First-principles data

| Compound | Space group | System | Theory | Remark | Formation energy [eV per atom] | experimental value |
|---|---|---|---|---|---|---|
| cubic Cd2SnO4 | - | - | DFT-PBEsol | - | -1.3 | - |
| AlPO4 | #166 | - | r2SCAN+rVV10 | - | -2.8 | AlPO4 (berlinite, P3121): formation enthalpy -1733.4 kJ/mol (298.15 K) |
| RhIrAl2 | P4/mmm | - | DFT (LDA) | - | -1.1 | - |
| Ni2Ga3 | P-3m1 | - | DFT-PBE | - | -0.4 | - |
| KPbSnH | #156 | - | r2SCAN+rVV10 | - | -0.2 | - |
| Ti2Ni2In | #127 | - | r2SCAN+rVV10 | - | -0.4 | - |
| NaBr2(ClO2) | #5 | - | DFT-r2SCAN | - | -0.4 | - |
| CaLaBe2Si2 | #164 | - | DFT-r2SCAN | - | -0.5 | - |
| Hg3InBr3Cl3 | #148 | - | r2SCAN+rVV10 | - | -0.8 | - |
| NiAs-type TiAs | #194 | - | DFT-PBE | doubtful: it includes the strain energy of another functional's geometry | -0.9 | - |
| RbTlI2 | #123 | - | r2SCAN+rVV10 | - | -1.2 | - |
| YZnSi | #187 | - | DFT-r2SCAN | - | -0.7 | - |
| MgHg2 | Pnma | - | DFT-r2SCAN | - | -0.1 | MgHg2 (I4/mmm): formation enthalpy -60.5 kJ/mol (298 K, Knudsen effusion mass spectrometry) |
| Li2NiN | #191 | - | DFT-r2SCAN | - | -0.4 | - |
| GeSiO4 | #65 | - | DFT-r2SCAN | - | -2.3 | - |
| Cs3AuI2 | #164 | - | DFT-r2SCAN | - | -1.3 | - |
| TaCBr | #166 | spin polarisation off | r2SCAN+rVV10 | - | -0.5 | - |
| WTa3Se2Te6 | P3m1 | - | rVV10 | - | -0.3 | - |
| K2Ag2TiS4 | #21 | - | r2SCAN+rVV10 | - | -1.1 | - |
| Li4Ru | I4/mmm | - | DFT-r2SCAN | - | 0.5 | - |
| TeSe5 | C2 | - | optB86b-vdW | - | 0.0 | - |
| Zn(NO3)2 | R3 | - | r2SCAN+rVV10 | - | -0.6 | Zn(NO3)2 (Pa-3): formation enthalpy -483.7 kJ/mol (298 K) |
| LaSbO | P4/nmm | - | DFT-r2SCAN | - | -2.5 | - |
| RbSeO2F | #144 | spin polarisation off | DFT-r2SCAN | - | -1.7 | - |
| KBa2Bi3O9 | #164 | - | DFT-r2SCAN | - | -1.8 | - |
| LaYPt2Si2 | #187 | - | DFT-r2SCAN | - | -1.2 | - |
| Ba2AgPS | #194 | - | BEEF-vdW | - | -1.4 | - |
| SrCoIr | #74 | - | DFT-r2SCAN | - | 0.0 | - |
| KPd3As4 | #191 | - | DFT-PBE | - | -0.2 | - |
| SrReO3 | #167 | - | DFT-r2SCAN | - | -2.3 | - |
| AgMoAsO6 | P3 | - | DFT-r2SCAN | - | -1.4 | - |
| CuRhTe2 | P-3m1 | - | DFT-r2SCAN | - | -0.2 | - |